First-principles data

compound & space group & case & theory & relative coherence contribution to the lattice thermal conductivity at 300 K (BTE, HSE06, mass of one element modified) [%] & four-phonon scattering fraction for heat-carrying phonons at 300 K (BTE, HSE06, one element's mass changed) [%] & MFP above which phonons carry half of the heat at 300 K (HSE06 Boltzmann transport, mass of one element altered) [nm] & HSE06 phonon BTE thermal conductivity in the a direction at 300 K with a modified mass for one atomic species [W/(m·K)] & κ_ph,b (300 K, HSE06 BTE, modified mass for one atomic species) [W/(m·K)] & c-axis κ_L at 300 K (HSE06, phonon BTE, one element's mass modified) [W/(m·K)] \\
\hline
Al3 In1 N4 & P-43m, no. 215 & temperature: 300, mass of: In, mass: 200.0 & Boltzmann equation in the hybrid HSE06, with In's mass set to 200 & 1.00 & 3.0 & 409.7 & 95.14 & 95.14 & 95.14 \\